[GFN1-xTB (tight binding)] wurtzite InN: unit cell volume = 69.66 Å³, number of formula units Z = 2
[r2SCAN+rVV10] TiPdGe (F-43m): unit cell volume = 206.2 Å³, number of atoms in the cell = 12, volume per atom = 17.18 Å³
[optB86b-vdW] CuCdI₃ (P3m1, trigonal): unit cell volume (Z = 2) = 319.2 Å³
[GGA-PBEsol] LuMg₃ (Pm3̄m, cubic): unit cell volume (4 atoms) = 95.14 Å³, volume per atom = 23.79 Å³
[r2SCAN+rVV10] Li₅Tl₄Ag₄Zn₂In₅S₂₀ (I4̄, tetragonal): unit cell volume (80 atoms) = 1856 Å³
[MACE-MPA-0 (machine-learned potential)] ordered Ge₁.₂₅Si₁.₇₅C (Pm, monoclinic): unit cell volume (16 atoms) = 250.3 Å³, volume per atom = 15.65 Å³
[PET-MAD-S 1.6 (machine-learned potential)] La₂Al₂S (R3̄m, rhombohedral): unit cell volume (hexagonal axes, 15 atoms) = 388.8 Å³
[r²SCAN] Ag₂HfTi₂S₆ (P3̄1m, trigonal): unit cell volume (Z = 1) = 213.7 Å³